Calculated properties

At the r²SCAN level, hexagonal Cu1 La1 P1 [P6̄m2, No. 187] shows a density of states at the Fermi level of 0.66 per eV per atom.

According to HSE, the (112̄0) facet of rhombohedral Cd2 Se3 Te1 Zn2 [R3m, No. 160] (8.4 Å thick film) has a mean NN distance of 2.517 Å, a height difference between the highest and lowest nuclei in the film of 6.960 Å and a shortest interatomic distance of 2.402 Å.

At the r²SCAN level, BaPtCuIn5 [Imm2] shows an incompressibility of 62 GPa.

At the LDA+U level, BeZn3TeS3 [Ima2] shows a calculated bandgap of 1.07 eV.

At the r²SCAN + spin-orbit coupling level, hole-type charge carriers in B4 magnesium selenide shows a maximum PF/τ at room temperature of 7.8 ×10¹⁰ W/(m K² s), a maximum PF/τ at 600 K of 23 ×10¹⁰ W/(m K² s) and a maximum PF/τ at 900 K of 44 ×10¹⁰ W/(m K² s).

At the BEEF-vdW level, the (100) surface of FePd6Zn5 [C2/m] (6.5 Å film) shows a net magnetization of 0.29 μB/atom.

According to r²SCAN+rVV10 with HSE06 band edges, Cu₂CdGeSe₄ (001) with a Ba₂ZnN₂ (001) overlayer has a valence band lineup (Ba₂ZnN₂ measured from Cu₂CdGeSe₄) of 0.784 eV and a conduction band lineup (Ba₂ZnN₂ measured from Cu₂CdGeSe₄) of 1.14 eV.

At the r²SCAN level, tetragonal Mg1 V1 Zn6 [P4/mmm, No. 123] shows an incompressibility of 86 GPa.

At the r²SCAN level, monoclinic C1 Rh1 V3 [C2/m, No. 12] shows a resistivity × MFP, worst axis of 26.6 ×10⁻¹⁶ Ω m².

According to r²SCAN with HSE06 band edges, a vacant Sn site in beta-NaFeO2-type magnesium tin nitride has a (3+/2+) CTL above the VBM of 0.42 eV and a (3+/2+) CTL below the CBM of 1.85 eV.

At the r²SCAN level, tetragonal Ba2 Cu1 O7 Si2 [P4̄2₁m, No. 113] shows a single-crystal elastic constant C11 of 166 GPa, a single-crystal elastic constant C12 of 77.3 GPa, a single-crystal elastic constant C13 of 62.5 GPa, a single-crystal elastic constant C33 of 120 GPa, a single-crystal elastic constant C44 of 39.3 GPa and a single-crystal elastic constant C66 of 56.1 GPa.

According to r²SCAN, a substitutionally disordered alloy of Lu₁.₅Sc₀.₅O₃ [Ia3̄, No. 206] has an E_form of -3.85 eV per atom.

At the HSE level, a P dopant on an As site in tetragonal As2 Ga1 Ni7 [I4/mmm, No. 139] (1 out of 10) shows a density of states N(E) averaged over approximately E_F ± 0.4 eV of 0.279 states/eV per atom.

According to r²SCAN, orthorhombic In1 Ni4 Sb1 [Cmcm, No. 63] has a single-crystal elastic constant C44 of 58.5 GPa, a single-crystal elastic constant C55 of 84.5 GPa and a single-crystal elastic constant C66 of 67.5 GPa.

At the r²SCAN+rVV10 level, cubic K3 Sb1 Se3 [P2₁3, No. 198] shows a heat capacity per unit mass at constant volume and 298 K of 0.356 J g⁻¹ K⁻¹.

At the r²SCAN level, tetragonal Ag2 Nb3 [I4/mmm, No. 139] shows a Fermi-level DOS projected onto Nb 4d orbitals (per eV per Nb atom) of 0.86 and a Fermi-level DOS projected onto Ag 4d orbitals (per eV per Ag atom) of 0.065.

At the r²SCAN level, monoclinic Ag1 Ga1 S1 Se1 [Cc, No. 9] shows an E_form of -0.58 eV per atom.

According to SevenNet-0 (machine-learned potential), orthorhombic Cd1 O10 Ti4 Zn1 [Amm2, No. 38] has a cell volume per atom of 14.4 A^3/atom.

When FePO4 (phase not stated) is measured, the density is 3.04 g/cm³. According to r²SCAN+U, monoclinic iron phosphate [P2₁/c, No. 14] has an energy above hull (E_hull) of 35 meV atom⁻¹ and a mass per unit volume of 2.30 g cm⁻³.

According to r²SCAN, tetragonal Au1 In1 Zr6 [P4/mmm, No. 123] has an intensity reflection coefficient at 450 nm of 51 %, an intensity reflection coefficient at 550 nm of 60 %, an intensity reflection coefficient at 633 nm of 66 % and an intensity reflection coefficient at 650 nm of 67 %.

According to HSE, CaGa2SnAs4 [I-42m] (temperature: 300) has a lattice contribution to the thermal conductivity at room temperature, maximum over all directions (Boltzmann transport, HSE06) of 3.52 W/m-K, a HSE06-BTE average κ_lat at room temperature with no isotope scattering of 3.35 W/m-K, a relative contribution of four-phonon processes to the scattering of heat-carrying modes at room temperature, from the Boltzmann transport equation with HSE06 of 10.9 %, a Λ_50 at room temperature (phonon BTE, HSE06) of 15.7 nm, a lattice thermal conductivity κ_a at room temperature (Boltzmann transport, HSE06 hybrid functional) of 3.52 W/m-K and a HSE06 phonon thermal conductivity in the b direction at room temperature from Boltzmann transport theory of 3.52 W/m-K.

At the r²SCAN+rVV10 shifted to the HSE06 gap level, K2CaCu2Br6 [C2/m] shows a RI (long-wavelength limit) of 1.78, an electronic part of the relative permittivity (ε_el) of 3.17, a refractive index at 589 nm of 1.82, a double refraction at long wavelengths of 0.047, an optical anisotropy Δn (589 nm) of 0.047 and a constringence of 26.

At the r²SCAN level, TiPdCd [P4/nmm] shows a bare plasma frequency ω_pl of 4.86 eV, a root-mean-square Fermi velocity of 5.14 ×10⁵ m/s, an interconnect figure of merit ρλ of 12.1 ×10⁻¹⁶ Ω m², a smallest intraband plasma frequency of 2.76 eV, a plasma frequency along the direction where it is highest of 5.62 eV and a ρλ product along the best axis of 9.16 ×10⁻¹⁶ Ω m².

According to r²SCAN, Zr2Fe2GeSb [I-42d] (spins alternating (001) planes) has a net magnetization of 0.00 μB/atom.